Calculations on tetragonal MoPdAu in I4mm with DFT-r2SCAN yield a distance to the convex hull of 113 meV/atom, a cohesive energy of 4.35 eV per atom, a DOS at the Fermi level of 0.66 per eV per atom, an unenhanced Sommerfeld coefficient γ of 4.68 mJ/(mol K²), a density of 14.02 g/cc and a formation energy E$_{f}$ calculated with spin–orbit coupling (SOC) of 0.024 eV per atom.
With DFT-r2SCAN, we obtain for orthorhombic Mg$_{2}$SiO$_{4}$ in Fddd a S$_{vib}$ at 50 K of 4.2 J/(mol K), a S$_{vib}$ at 100 K of 21.7 J/(mol K), a S$_{vib}$ at 200 K of 67.2 J/(mol K), a S$_{vib}$ at 298 K of 109.2 J/(mol K), a S$_{vib}$ at 600 K of 206.5 J/(mol K) and a S$_{vib}$ at 1000 K of 289.1 J/(mol K). Experiment gives Mg2SiO4 (forsterite, Pnma) a standard entropy of 95.2 J/(mol K) (298 K, calorimetry).
Calculations on triclinic Ba$_{2}$Cu$_{2}$AlF$_{12}$ in P$\bar{1}$ with DFT-r2SCAN yield an isochoric heat capacity C$_{V}$ at T = 50 K of 73 J/(mol K), an isochoric heat capacity C$_{V}$ at T = 100 K of 178 J/(mol K), an isochoric heat capacity C$_{V}$ at T = 200 K of 304 J/(mol K), an isochoric heat capacity C$_{V}$ at T = 298 K of 359 J/(mol K), an isochoric heat capacity C$_{V}$ at T = 600 K of 405 J/(mol K) and an isochoric heat capacity C$_{V}$ at T = 1000 K of 416 J/(mol K).
With DFT-r2SCAN, we obtain for monoclinic Ca$_{8}$Au$_{2}$Sn in C2/m a distance to the convex hull of 73 meV/atom, a cohesive energy of 2.93 eV per atom, a DOS at the Fermi level of 0.51 per eV per atom, an unenhanced Sommerfeld coefficient γ of 13.2 mJ/(mol K²), a density of 3.94 g/cc and a formation energy E$_{f}$ calculated with spin–orbit coupling (SOC) of -0.513 eV per atom.